HSE06 gives monoclinic Cl6CsMgMn in No. 5 a calculated energy gap of 1.87 eV.
HSE06 gives monoclinic CaCuScTe3 in No. 11 a calculated energy gap of 0.86 eV.
r2SCAN-L gives Cd4P7Te in P1 (far pair) (remark: doubtful: it includes the strain energy of another functional's geometry) a binding energy E_b of the defect pair (negative for attraction) of -0.665 eV.
r²SCAN gives Pd3CrS4 in P-43m a volume-normalized absorption cross section of a small nanosphere in water (400–700 nm) of 19 μm²/μm³ and a volume-normalized absorption cross section of a small nanosphere in water (700–1350 nm) of 7.6 μm²/μm³.
HSE06+SOC predicts that mobile holes (h⁺) in antifluorite dimagnesium plumbide has a maximum S²σ/τ at 300 K of 2.3 ×10¹⁰ W/(m K² s), a maximum S²σ/τ at 600 K of 9.2 ×10¹⁰ W/(m K² s) and a maximum S²σ/τ at 900 K of 20 ×10¹⁰ W/(m K² s).
r2SCAN with HSE06 band edges gives erbium replacing praseodymium (Er_Pr) in cuspidine-type Ga2O9Pr4 (4e site (0.47, 0.59, 0.19)) a FWHM at 300 K of the luminescence from electron capture by a centre of charge +1 of 0.67 eV.
r²SCAN gives Fe3Al2Si in P4/mmm an E_form of -0.23 eV per atom.
r2SCAN with HSE06 band edges predicts that an oxygen vacancy (Vac_O) in monoclinic K3O3SV in No. 11 (4f site at (0.05, 0.52, 0.24), at the chemical potential limit giving the lowest defect formation energy) has a formation energy with the Fermi level at midgap of 1.00 eV.
LDA gives monoclinic BaPb2S4Sr in No. 10 (cell parameters taken from BaSrPb2Se4) a calculated energy gap of 1.52 eV.
r2SCAN+rVV10 and r2SCAN gives SiTe in Cmc21 a max. longitudinal piezo coefficient e of 0.40 C m⁻², a largest longitudinal piezoelectric modulus d of 8.4 pC/N, a largest shear component of the piezoelectric strain tensor of 21.8 pC/N, a magnitude of the hydrostatic piezoelectric strain constant of 9.1 pC/N, a maximum longitudinal piezoelectric voltage coefficient g_33* of 63.1 mV m/N and a (k_t²)_max of 1.2 %.
PET-OMat-S (machine-learned potential) predicts that cubic Mn2PtSn in No. 216 (remark: not the ground state; without LO-TO splitting) has a highest phonon wavenumber at q = 0 (without LO–TO splitting) of 188 cm⁻¹.
r²SCAN gives orthorhombic Co2RuZr3 in No. 65 a volume-normalized absorption cross section of a small nanosphere in water (400–700 nm) of 10 μm²/μm³ and a volume-normalized absorption cross section of a small nanosphere in water (700–1350 nm) of 6.1 μm²/μm³.
PBEsol+DMFT at 600 K with a fixed double counting gives hexagonal SnTi2 in No. 194 a smaller of the magnetic-ion shares of the valence and conduction band edge states in DMFT, taken as 0 when no gap exists or a wide band sets it of 0.00 %.
r²SCAN predicts that tetragonal Ni3RuSi4Y2 in No. 115 has a L* of 74, an a* coordinate in CIELAB color space of 4, a color parameter b* of 0.00 and a chroma (C*_ab) of 4.
HSE06 gives Mg2RuB6 in Pbam a calculated energy gap of 0.00 eV.
r2SCAN+SOC gives hexagonal BLuPt2 in No. 180 (remark: The undoped crystal's own electrons and holes change the coefficient by 10 μV/K or more up to 10²¹ per cm³ at 300 K, up to 10²¹ at 600 K and up to 10²¹ at 900 K, and the second set's often at heavier doping and lower temperature too. Those values, of which some even have their sign reversed, hang on the overlap, and on giving electrons and holes the same relaxation time. r2SCAN can close a real gap. HSE06 gives these bands no gap) a thermopower of the undoped material at 300 K assuming DOS-proportional scattering of -32 μV K⁻¹, a thermopower of the undoped material at 600 K assuming DOS-proportional scattering of -45 μV K⁻¹ and a thermopower of the undoped material at 900 K assuming DOS-proportional scattering of -47 μV K⁻¹.
r²SCAN gives orthorhombic Pt3Se8V2 in No. 55 an E_form of -0.61 eV per atom.
LDA predicts that trigonal Ag3IrPt4 in No. 156 has a N(E) within ~0.2 eV of E_F of 1.218 states/eV per atom.
r²SCAN gives monoclinic Cu2Pd2Ta in No. 12 an average imaginary part of the interband relative permittivity (800–2500 nm) of 26.
r2SCAN+U+rVV10 predicts that tetragonal Cl5FeK3 in No. 97 has an n-type DOS effective mass of 25 m₀, an effective density of states for electrons at T = 300 K of 3.1e+21 cm⁻³, an energy separation to the next conduction band of the same spin of 0.27 eV, a density of states effective mass of holes of 20 m₀, an effective density of states in the valence band at 300 K of 2.3e+21 cm⁻³ and an energy separation to the next valence band of the same spin of 0.67 eV.
r2SCAN+rVV10 shifted to the HSE06 gap predicts that monoclinic AcRb3Te6U2 in No. 12 has a refractive index at 589 nm for light polarized along b of 2.26, a principal refractive index at 589 nm (3° from a) of 2.27 and a refractive index at 589 nm nearly normal to the ab plane of 2.30.
r²SCAN predicts that orthorhombic tantalum(IV) oxide in No. 61 (at T = 300 K) has a phonon frequency below which 50% of the heat is carried for a grain size of 100 nm of 87 cm⁻¹ and a phonon frequency below which 90% of the heat is carried for a grain size of 100 nm of 291 cm⁻¹.
r²SCAN gives tetragonal Al4GaV4 in No. 139 a volume-normalized absorption cross section of a small nanosphere in water (400–700 nm) of 9.8 μm²/μm³ and a volume-normalized absorption cross section of a small nanosphere in water (700–1350 nm) of 3.8 μm²/μm³.
r²SCAN predicts that Cu2MnSiSe4 in Pmn21 (at 300 K) has a frequency below which phonons contribute 50% of κ_L of 30 cm⁻¹ and a frequency below which phonons contribute 90% of κ_L of 66 cm⁻¹.
r2SCAN+U gives monoclinic FeMnO6Y2 in No. 14 a volume of 11.3 Å^3/atom.
PBEsol+D3(BJ) gives rhombohedral cupric selenide in No. 160 a N(E) within ~0.2 eV of E_F of 0.686 states/eV per atom.
LDA predicts that orthorhombic AlGaIn2Sb4 in No. 38 has a bulk modulus B_0 of 50 GPa.
r2SCAN+U predicts that triclinic CaO14P4V2 in No. 2 has an E_form of -2.69 eV per atom.
r²SCAN gives KPd2Se3 in P-3m1 a shear elastic modulus of 12 GPa and a Young modulus of 30 GPa.
r2SCAN+rVV10 gives C18H12N2NiO4 in C2/m a number of electrons in occupied 2p states per C atom of 2.6, a C 2p-band center vs. VBM (occupied states) of -5.41 eV, a number of electrons in occupied 2p states per O atom of 4.7 and an O 2p-band center vs. VBM (occupied states) of -4.04 eV.
r2SCAN with HSE06 band edges predicts that promethium replacing cadmium (Pm_Cd) in trigonal ordered Cd0.2Zn0.8S in No. 156 (1a site at x = 0, y = 0, z = 0, growth conditions giving the lowest defect formation energy) has a formation energy in the +1 charge state with the Fermi level at the valence band maximum of -0.34 eV and a formation energy in the 0 charge state with the Fermi level at the valence band maximum of 2.18 eV.
r2SCAN+rVV10 with HSE06 band edges predicts that barium replacing potassium (Ba_K) in triclinic AlK3P2 in No. 2 (2i site, fractional coordinates 0.31, 0.76, 0.18, growth regime where this defect forms most readily) (remark: further charges may be stable) has a formation energy in the +1 charge state with the Fermi level at the valence band maximum of -0.68 eV and a formation energy in the -1 charge state with the Fermi level at the valence band maximum of 2.23 eV.